crystal & symmetry & method & result \\
\hline
Ca3 In3 Pt1 Sn2 & P6̄2m & r2SCAN meta-GGA & field gradient Vzz (Ca) 0.81 ×10²¹ V/m²; field gradient's asymmetry (Ca) 0.31; quadrupole coupling size (Ca) 0.796 MHz; highest NQR line (Ca) 0.169 MHz; field gradient Vzz (In) -9.90 ×10²¹ V/m²; field gradient's asymmetry (In) 0.21 \\
Au1 Si2 Y1 & Cmcm & r2SCAN meta-GGA & field gradient Vzz (Y) -1.34 ×10²¹ V/m²; field gradient's asymmetry (Y) 0.98 \\
AgZn & Cmcm & r2SCAN meta-GGA & field gradient Vzz (Ag) -3.38 ×10²¹ V/m²; field gradient's asymmetry (Ag) 0.15; field gradient Vzz (Zn) 3.13 ×10²¹ V/m²; field gradient's asymmetry (Zn) 0.18; quadrupole coupling size (Zn) 9.25 MHz; highest NQR line (Zn) 2.76 MHz \\
Mg1 Th1 Zn1 & P6̄2m & r2SCAN meta-GGA & field gradient Vzz (Th) 25.0 ×10²¹ V/m²; field gradient's asymmetry (Th) 0.05; quadrupole coupling size (Th) 1877 MHz; highest NQR line (Th) 563 MHz; field gradient Vzz (Mg) -0.38 ×10²¹ V/m²; field gradient's asymmetry (Mg) 0.64 \\
Pd5Te & C2/m & r2SCAN meta-GGA & field gradient Vzz (Te) 3.61 ×10²¹ V/m²; field gradient's asymmetry (Te) 0.55 \\
Ba7InBi2O2 & I4/mmm & r2SCAN+rVV10 & field gradient Vzz (In) -12.2 ×10²¹ V/m²; field gradient's asymmetry (In) 0.64; quadrupole coupling size (In) 227 MHz; highest NQR line (In) 36.6 MHz; field gradient Vzz (Bi) -11.9 ×10²¹ V/m²; field gradient's asymmetry (Bi) 0.17 \\
C12H8AgN2O4 & P21/c & r2SCAN+rVV10 & field gradient Vzz (Ag) 5.01 ×10²¹ V/m²; field gradient's asymmetry (Ag) 0.83; field gradient Vzz (N) -5.19 ×10²¹ V/m²; field gradient's asymmetry (N) 0.15; quadrupole coupling size (N) 2.57 MHz; highest NQR line (N) 2.02 MHz \\
Mg2 Pd3 Y1 & P4/mmm & r2SCAN meta-GGA & field gradient Vzz (Y) -3.32 ×10²¹ V/m²; field gradient's asymmetry (Y) 0.00; field gradient Vzz (Mg) 0.15 ×10²¹ V/m²; field gradient's asymmetry (Mg) 0.00; quadrupole coupling size (Mg) 0.706 MHz; highest NQR line (Mg) 0.212 MHz \\
Ag1 Al3 Mg2 & P6₃/mmc & r2SCAN meta-GGA & field gradient Vzz (Al) 0.48 ×10²¹ V/m²; field gradient's asymmetry (Al) 0.78; quadrupole coupling size (Al) 1.70 MHz; highest NQR line (Al) 0.466 MHz \\
C1 Ge2 Pu1 Tc2 & P4/mmm & r2SCAN meta-GGA & field gradient Vzz (Tc) -9.57 ×10²¹ V/m²; field gradient's asymmetry (Tc) 0.49; quadrupole coupling size (Tc) 29.9 MHz; highest NQR line (Tc) 4.88 MHz; field gradient Vzz (Ge) 4.98 ×10²¹ V/m²; field gradient's asymmetry (Ge) 0.00 \\
TlAgThBr6 & P-31c & r2SCAN+rVV10 & field gradient Vzz (Tl) -0.33 ×10²¹ V/m²; field gradient's asymmetry (Tl) 0.00; field gradient Vzz (Ag) -0.119 ×10²¹ V/m²; field gradient's asymmetry (Ag) 0.00; field gradient Vzz (Th) -5.26 ×10²¹ V/m²; field gradient's asymmetry (Th) 0.00 \\
Hf2 N1 Ti1 Zr1 & P4/mmm & r2SCAN meta-GGA & field gradient Vzz (Hf) -31.0 ×10²¹ V/m²; field gradient's asymmetry (Hf) 0.07; quadrupole coupling size (Hf) 2529 MHz; highest NQR line (Hf) 542 MHz; field gradient Vzz (Zr) -11.7 ×10²¹ V/m²; field gradient's asymmetry (Zr) 0.00 \\